Simulation summary

## PdNdKO<sub>3</sub> in C2/m, calculated at 300 K
r²SCAN results
median v<sub>g</sub> of heat-carrying phonons along the κ<sub>max</sub> direction: 2.7 km/s
median lifetime of heat-carrying phonons along the direction of highest thermal conductivity: 14 ps

## 3R-MoSeS in R3m, at 600 K
r²SCAN+rVV10 results
median velocity of phonons carrying heat along the worst-conducting direction: 1.5 km/s
median τ<sub>ph</sub> (heat carriers, lowest-κ direction): 55 ps

## SrSbAsO<sub>6</sub> in P312, calculated at 300 K
r²SCAN results
median v<sub>g</sub> of heat-carrying phonons along the κ<sub>max</sub> direction: 2.4 km/s
median lifetime of heat-carrying phonons along the direction of highest thermal conductivity: 12 ps

## Ti<sub>2</sub>Tb<sub>2</sub>O<sub>5</sub>S<sub>2</sub> in I4/mmm, calculated at 600 K
r²SCAN results
median v<sub>g</sub> of heat-carrying phonons along the κ<sub>max</sub> direction: 2.9 km/s
median lifetime of heat-carrying phonons along the direction of highest thermal conductivity: 3.6 ps

## InP<sub>2</sub>S<sub>6</sub> in R3, calculated at 300 K
r²SCAN+rVV10 results
median v<sub>g</sub> of heat-carrying phonons along the κ<sub>max</sub> direction: 1.9 km/s
median lifetime of heat-carrying phonons along the direction of highest thermal conductivity: 15 ps

## Ga<sub>2</sub>BiSe<sub>4</sub> in P4/nnc, calculated at 600 K
r²SCAN+rVV10 results
median v<sub>g</sub> of heat-carrying phonons along the κ<sub>max</sub> direction: 1.5 km/s
median lifetime of heat-carrying phonons along the direction of highest thermal conductivity: 12 ps

## Ca2In2S5 in P-3m1, at 300 K
r²SCAN+rVV10 results
median velocity of phonons carrying heat along the worst-conducting direction: 1.3 km/s
median τ<sub>ph</sub> (heat carriers, lowest-κ direction): 67 ps

## CuV(PO4)2 in P21/m, at 600 K
r²SCAN results
median velocity of phonons carrying heat along the worst-conducting direction: 1.7 km/s
median τ<sub>ph</sub> (heat carriers, lowest-κ direction): 5.0 ps

## 1T-PtS<sub>2</sub> in P-3m1, calculated at 600 K
r²SCAN+rVV10 results
median velocity of phonons carrying heat along the worst-conducting direction: 0.77 km/s
median τ<sub>ph</sub> (heat carriers, lowest-κ direction): 27 ps

## AgRuP<sub>2</sub>O<sub>8</sub> in C2/m, calculated at 300 K
r²SCAN results
median v<sub>g</sub> of heat-carrying phonons along the κ<sub>max</sub> direction: 2.6 km/s
median lifetime of heat-carrying phonons along the direction of highest thermal conductivity: 1.6 ps

## RbIn(SeO3)2 in Pnma, at 300 K
r²SCAN results
median v<sub>g</sub> of heat-carrying phonons along the κ<sub>max</sub> direction: 1.7 km/s
median lifetime of heat-carrying phonons along the direction of highest thermal conductivity: 3.9 ps

## Ga<sub>2</sub>CaS<sub>4</sub> in Cccm, calculated at 600 K
r²SCAN results
median v<sub>g</sub> of heat-carrying phonons along the κ<sub>max</sub> direction: 2.6 km/s
median lifetime of heat-carrying phonons along the direction of highest thermal conductivity: 2.8 ps

## LaPS in Pnma, calculated at 300 K
r²SCAN results
median v<sub>g</sub> of heat-carrying phonons along the κ<sub>max</sub> direction: 2.0 km/s
median lifetime of heat-carrying phonons along the direction of highest thermal conductivity: 12 ps

## Ga<sub>5</sub>Mn<sub>2</sub> in P4/mbm, calculated at 600 K
r²SCAN results
median v<sub>g</sub> of heat-carrying phonons along the κ<sub>max</sub> direction: 1.6 km/s
median lifetime of heat-carrying phonons along the direction of highest thermal conductivity: 1.7 ps

## SiSeS in P2<sub>1</sub>/c, calculated at 600 K
r²SCAN+rVV10 results
median v<sub>g</sub> of heat-carrying phonons along the κ<sub>max</sub> direction: 1.8 km/s
median lifetime of heat-carrying phonons along the direction of highest thermal conductivity: 4.9 ps

## VP<sub>4</sub> in C2/c, calculated at 600 K
r²SCAN results
median velocity of phonons carrying heat along the worst-conducting direction: 3.1 km/s
median τ<sub>ph</sub> (heat carriers, lowest-κ direction): 8.6 ps